Q: What does r²SCAN give for Ga2MgBa2P4 (space group No. 12)?
A: The shortest Ga–P bond length is 2.31 angstrom, the shortest Mg–P bond length is 2.69 angstrom and the shortest Ba–P bond length is 3.29 angstrom.

Task: estimate the r²SCAN result for La3Rh9P2 (space group P-3m1).
Answer: shortest Rh–P bond length 2.22 angstrom and shortest La–Rh bond length 3.02 angstrom

Q: What does r²SCAN give for UPd2Al3 (space group P6/mmm)?
A: The shortest Pd–Al bond length is 2.63 angstrom and the shortest U–Pd bond length is 3.10 angstrom.

Q: What does r2SCAN+U give for NpPbBa2O6 (space group No. 12)?
A: The shortest Np–O bond length is 2.07 angstrom, the shortest Pb–O bond length is 2.47 angstrom and the shortest Ba–O bond length is 2.66 angstrom.

Task: estimate the r²SCAN result for ZnMgSrBa (space group No. 99).
Answer: shortest Sr–Zn bond length 3.36 angstrom, shortest Ba–Zn bond length 3.54 angstrom and shortest Sr–Mg bond length 3.62 angstrom

Q: What does r²SCAN give for In5Ag13 (space group No. 6)?
A: The nearest-neighbour spacing d(Ag–Ag) is 2.76 angstrom and the shortest Ag–In bond length is 2.81 angstrom.

Task: estimate the r²SCAN result for ZnCuRuSc (space group No. 47).
Answer: shortest Cu–Zn bond length 2.64 angstrom and shortest Sc–Ru bond length 2.64 angstrom

Q: What does r²SCAN give for LaCa8 (space group No. 139)?
A: The nearest-neighbour spacing d(Ca–Ca) is 3.82 angstrom and the shortest Ca–La bond length is 3.85 angstrom.

Q: What does r²SCAN give for Ca3Ag4Sn4 (space group Immm)?
A: The shortest Ag–Sn bond length is 2.74 angstrom, the shortest Ca–Sn bond length is 3.30 angstrom and the shortest Ca–Ag bond length is 3.35 angstrom.

Task: estimate the r²SCAN result for SnSr4O6 (space group No. 167).
Answer: shortest Sn–O bond length 2.10 angstrom and shortest Sr–O bond length 2.48 angstrom

Task: estimate the r2SCAN+rVV10 result for C17H14O (space group No. 2).
Answer: shortest C–H bond length 1.08 angstrom, shortest C–O bond length 1.22 angstrom and nearest-neighbour spacing d(C–C) 1.36 angstrom

Q: What does r²SCAN give for Hf2EuSrO6 (space group No. 65)?
A: The shortest Hf–O bond length is 2.07 angstrom, the shortest Eu–O bond length is 2.62 angstrom and the shortest Sr–O bond length is 2.62 angstrom.

Q: What does r²SCAN give for NaFr2AsF6 (space group No. 225)?
A: The shortest As–F bond length is 2.08 angstrom, the shortest Na–F bond length is 2.42 angstrom and the shortest Fr–F bond length is 3.19 angstrom.

Task: estimate the r2SCAN+rVV10 result for Ca5As2 (space group No. 2).
Answer: shortest Ca–As bond length 2.95 angstrom

Task: estimate the r²SCAN result for Pd3Ni2Ti4 (space group No. 12).
Answer: shortest Ti–Ni bond length 2.58 angstrom and shortest Ti–Pd bond length 2.60 angstrom

Q: What does r²SCAN give for NbZrSc14 (space group No. 38)?
A: The shortest Sc–Nb bond length is 2.90 angstrom, the shortest Sc–Zr bond length is 3.11 angstrom and the nearest-neighbour spacing d(Sc–Sc) is 3.13 angstrom.

Task: estimate the r2SCAN+rVV10 result for Sc5SbTe4 (space group No. 71).
Answer: shortest Sc–Sb bond length 2.88 angstrom and shortest Sc–Te bond length 2.93 angstrom

Task: estimate the r²SCAN result for CePt2In7 (space group I4/mmm).
Answer: shortest Pt–In bond length 2.73 angstrom and shortest Ce–In bond length 3.28 angstrom

Q: What does r²SCAN give for Pt2Ge (space group No. 139)?
A: The shortest Pt–Ge bond length is 2.54 angstrom.

Q: What does r²SCAN give for ScCoSb (space group P-62m)?
A: The shortest Co–Sb bond length is 2.61 angstrom and the shortest Sc–Sb bond length is 2.85 angstrom.

Q: What does r2SCAN+rVV10 give for C12H10Cl2N6O8 (space group P-1)?
A: The shortest H–N bond length is 1.04 angstrom, the shortest C–H bond length is 1.08 angstrom, the nearest-neighbour spacing d(N–N) is 1.31 angstrom, the shortest C–N bond length is 1.33 angstrom and the shortest O–Cl bond length is 1.44 angstrom.

Q: What does r2SCAN+rVV10 give for C22H28I4N4O2PtS2 (space group No. 2)?
A: The shortest N–H bond length is 1.01 angstrom, the shortest H–C bond length is 1.08 angstrom, the shortest C–O bond length is 1.23 angstrom, the shortest N–C bond length is 1.32 angstrom, the nearest-neighbour spacing d(C–C) is 1.38 angstrom and the shortest C–S bond length is 1.70 angstrom.

Q: What does r²SCAN give for PaScBa2O6 (space group No. 225)?
A: The shortest Sc–O bond length is 2.11 angstrom, the shortest Pa–O bond length is 2.17 angstrom and the shortest Ba–O bond length is 3.03 angstrom.

Q: What does r2SCAN+rVV10 give for Ni17Ge4Se4 (space group No. 99)?
A: The shortest Ni–Se bond length is 2.27 angstrom, the shortest Ni–Ge bond length is 2.46 angstrom and the nearest-neighbour spacing d(Ni–Ni) is 2.47 angstrom.